We ran r²SCAN on the orthorhombic HfTi2C3(103) surface (Immm, no. 71) and found that its γ_surf is 1.77 J/m2. When the tetragonal YCoC(101) surface (P42/mmc, no. 131) is calculated with r²SCAN, the γ_surf is 1.86 J/m2. When the monoclinic AgBi3O6(010) surface (P21/c, no. 14) is calculated with r²SCAN, the γ_surf is 0.61 J/m2. We ran r²SCAN on the orthorhombic SrWON2(012) surface (Pna21, no. 33) (remark: may be polar) and found that its γ_surf is 2.05 J/m2.